First-principles data

Compound  Symmetry  Functional  Result
Ta  Im-3m  r2SCAN  unit cell volume 36.23 Å³; number of atoms in the cell 2; volume per atom 18.11 Å³
hexagonal niobium diboride  -  PET-MAD-S 1.6 (machine-learned potential)  unit cell volume 27.97 Å³; number of formula units Z 1
Li2 Na1 P2 Sc1  P-3m1  PBEsol+SOC  cell volume V (Z = 1) 98.29 Å³
Ba2 Bi1 Hf2 O9 Sc1  Cmmm  r2SCAN  cell volume V 423.0 Å³; number of formula units Z 2